Simulation summary

[r2SCAN meta-GGA] NaTcO3 [#62]: mass density = 5.12 g cm⁻³, total density of states (TDOS) at E_F = 0.43 per eV per atom
[r2SCAN meta-GGA] LaRh3Al2 [#191]: mass density = 7.97 g cm⁻³, signed distance to the hull of all other phases (positive above) = 94 meV/atom, cohesion energy = 5.53 eV/atom, total density of states (TDOS) at E_F = 0.52 per eV per atom
[r²SCAN+U] FeAlF6 [#148]: mass density = 3.51 g cm⁻³, signed distance to the hull of all other phases (positive above) = 13 meV/atom
[r2SCAN meta-GGA] BaSrSnO4 [Cmc21]: mass density = 6.17 g cm⁻³, signed distance to the hull of all other phases (positive above) = 17 meV/atom, cohesion energy = 5.25 eV/atom
[DFT (PBE)] TlTe [#140]: mass density = 7.91 g cm⁻³, cohesion energy = 2.40 eV/atom, total density of states (TDOS) at E_F = 0.06 per eV per atom [experiment: TlTe (tetragonal, I4/mcm): density = 8.42 g/cm³]
[r2SCAN meta-GGA] Na2Cr2O7 [#12]: mass density = 2.71 g cm⁻³, signed distance to the hull of all other phases (positive above) = -21 meV/atom, cohesion energy = 4.59 eV/atom [experiment: Na2Cr2O7 (P-1): density = 2.52 g/cm³ (286 K), cohesive energy = 4730.6 kJ/mol (enthalpy of atomisation at 298 K)]
[r²SCAN+rVV10] PbPd2O6 [P-31m]: mass density = 8.16 g cm⁻³, signed distance to the hull of all other phases (positive above) = 5 meV/atom, cohesion energy = 3.91 eV/atom
[rev-vdW-DF2] LuPt2Te6 [#164]: mass density = 9.06 g cm⁻³, signed distance to the hull of all other phases (positive above) = 13 meV/atom, total density of states (TDOS) at E_F = 0.25 per eV per atom
[r²SCAN+rVV10] orthorhombic MoO3: mass density = 4.83 g cm⁻³, signed distance to the hull of all other phases (positive above) = 24 meV/atom, cohesion energy = 5.71 eV/atom [experiment: density = 4.7 g/cm³ (rhombic), cohesive energy = 5.5367 eV per atom (rhombic, 0 K)]
[r2SCAN meta-GGA] La2Pd3P4 [#115]: mass density = 7.01 g cm⁻³, signed distance to the hull of all other phases (positive above) = 9 meV/atom, cohesion energy = 4.88 eV/atom, total density of states (TDOS) at E_F = 0.34 per eV per atom
[DFT (PBE)] Nb3C7 [#47]: mass density = 4.54 g cm⁻³, signed distance to the hull of all other phases (positive above) = 260 meV/atom, cohesion energy = 7.68 eV/atom, total density of states (TDOS) at E_F = 0.29 per eV per atom
[r2SCAN meta-GGA] CsTlO2 [#166]: mass density = 4.95 g cm⁻³
[r2SCAN meta-GGA] MgHf2ZrN4 [#139]: mass density = 9.63 g cm⁻³, signed distance to the hull of all other phases (positive above) = 19 meV/atom, cohesion energy = 6.72 eV/atom, total density of states (TDOS) at E_F = 0.21 per eV per atom
[r²SCAN+rVV10] LaMnSbO [#129]: mass density = 6.47 g cm⁻³, signed distance to the hull of all other phases (positive above) = -110 meV/atom, cohesion energy = 5.38 eV/atom
[DFT (PBE)] TiMnNi2Ga2 [P63/mmc]: mass density = 7.49 g cm⁻³, signed distance to the hull of all other phases (positive above) = 17 meV/atom, cohesion energy = 4.39 eV/atom, total density of states (TDOS) at E_F = 0.53 per eV per atom
[DFT (PBE)] Pd4Ga [#87]: mass density = 10.88 g cm⁻³, signed distance to the hull of all other phases (positive above) = 23 meV/atom, cohesion energy = 3.87 eV/atom, total density of states (TDOS) at E_F = 0.48 per eV per atom
[r2SCAN meta-GGA] Co5Ni3 [#123]: mass density = 9.17 g cm⁻³, signed distance to the hull of all other phases (positive above) = 15 meV/atom, cohesion energy = 4.70 eV/atom, total density of states (TDOS) at E_F = 0.83 per eV per atom
[r2SCAN meta-GGA] Zr2CoH5 [I4/m]: mass density = 6.02 g cm⁻³, signed distance to the hull of all other phases (positive above) = 49 meV/atom, cohesion energy = 3.94 eV/atom, total density of states (TDOS) at E_F = 0.24 per eV per atom
[DFT (PBE)] La5Ru2Tl [#140]: mass density = 7.76 g cm⁻³, signed distance to the hull of all other phases (positive above) = -28 meV/atom, cohesion energy = 4.91 eV/atom, total density of states (TDOS) at E_F = 1.10 per eV per atom
[DFT (PBEsol)] Cu: mass density = 9.307 g cm⁻³, mean NN distance = 2.522 Å, a-axis length = 3.566 Å, mean bond length between the Cu site and its 12 nearest neighbours = 2.522 Å [experiment: density = 8.92 g/cm³ (annealed), a = 3.615 Å (polycrystal, electropolished, commercial-purity copper M1, X-ray diffraction)]
[r²SCAN+D4] Zr(SO4)2 [#164]: mass density = 3.27 g cm⁻³, signed distance to the hull of all other phases (positive above) = 16 meV/atom [experiment: Zr(SO4)2 (α, Pnma): density = 3.71 g/cm³ (single crystal, direct density measurement)]
[r2SCAN meta-GGA] LiAgF4 [#15]: mass density = 4.42 g cm⁻³, signed distance to the hull of all other phases (positive above) = -48 meV/atom, cohesion energy = 3.22 eV/atom
[r²SCAN+rVV10] AlPO4 [#148]: mass density = 2.32 g cm⁻³, signed distance to the hull of all other phases (positive above) = 42 meV/atom, cohesion energy = 5.96 eV/atom [experiment: AlPO4 (phase not stated): density = 2566 kg/m³ (298 K)]
[r²SCAN+rVV10] Cs2PbI2Cl2 [#139]: mass density = 4.41 g cm⁻³, signed distance to the hull of all other phases (positive above) = -7 meV/atom, cohesion energy = 3.14 eV/atom